| compound | space group | system | functional | result |
|---|---|---|---|---|
| spinel Dy2CdS4 | - | (110) facet, terminated by half a layer of Dy over S | r2SCAN+rVV10 | Dy surface-atom displacement along the outward normal, referenced to the slab center -0.16 Å |
| NaCeVO5 | C2/c | - | r2SCAN | c-axis hole mass m_h,c 0.71 m₀ |
| W2OsN | P-6m2 | (20-21) facet | r2SCAN | γ_surf 3.5 J m⁻² |
| Ca5Ag4Sn | P4/mmm | - | r2SCAN | spectral extent of optical hyperbolicity 0.00 eV; average interband contribution to Im(ε) in the 800–2500 nm range 18 |
| ordered Cs0.5Na0.5O4Br0.5Cl0.5 | R3m | - | r2SCAN | 50th-percentile optical transition energy 11.62 eV |
| CaLaGa3O7 | Cmm2 | - | r2SCAN | average QTAIM charge of Ca 1.65 e; average QTAIM charge of La 2.24 e; average QTAIM charge of Ga 1.88 e; average QTAIM charge of O -1.36 e |
| BaAg2S2 | P-3m1 | interstitial sulfur | HSE06 | donor level (+/0) above E_v 0.21 eV; donor ionization energy (+/0) 1.75 eV; transition level (0/2-) above E_v 1.81 eV; transition level (0/2-) below E_c 0.15 eV |
| IrTe2 (iridium ditelluride) | P-1 | - | r2SCAN | E_p,mid/E_p,max of the three principal plasma energies 0.68; solar absorptance of a flat surface 49 %; Q_LSP (−ε′/ε″) at 1550 nm 0.00; optical reflectivity at a wavelength of 1550 nm 52 %; polarization-dependent reflectance difference (1550 nm) 14 points |